PBEsol gives TaC (Cmcm, No. 63) a lowest zone-centre optic mode frequency (negative when imaginary) of 143.0 1/cm.
HSE06 predicts that GaAlBSb3 (Imm2, No. 44) has a lowest zone-centre optic mode frequency (negative when imaginary) of 59.75 1/cm.
vdW-DF2 predicts that CsMnBr3 (P63/mmc) (remark: in its own antiferromagnetic order) has a magnetization M of 0.00 μB per atom.
LDA gives Sr2Au3AgGa4 (C222, No. 21) a density of states within about 0.4 eV of the Fermi energy of 0.452 states/eV per atom.
PBEsol gives Ag4Sn (I4/m, No. 87) a mean atomic volume of 17.8 A^3/atom.
r2SCAN+rVV10 gives BaPb3Te4 (Cmmm, No. 65) an average Bader volume of Ba of 28.3 Å3, an average Bader volume of Pb of 28.5 Å3 and an average Bader volume of Te of 44.5 Å3.
MACE-MPA-0 (machine-learned potential) gives ordered Cd0.25Zn0.75Se0.5Te0.5 (Cm, No. 8) a compression modulus of 46 GPa.
r2SCAN predicts that C10H8N14Zn (P-1, No. 2) has an electronic band gap at the r2SCAN level without SOC of 2.76 eV.
r2SCAN gives NiPd3Sn2 (Ibam, No. 72) a reflectance at 450 nm of 50 %, a reflectance at 550 nm of 59 %, a reflectance at 633 nm of 61 % and a reflectance at 650 nm of 61 %.
PBEsol predicts that monoclinic WO3 (P2_1/c, No. 14) has an electron band mass of 0.39 m₀. Measurements on it find an electron mass of 0.9 m_e (298 K, approximate value).
r2SCAN gives Ca2YMg (P4mm) an average Bader volume of Ca of 23.5 Å3, an average Bader volume of Y of 45.4 Å3 and an average Bader volume of Mg of 47.2 Å3.
r2SCAN predicts that Hf2ZrN (P63/mmc) has a mean atomic volume of 17.5 A^3/atom.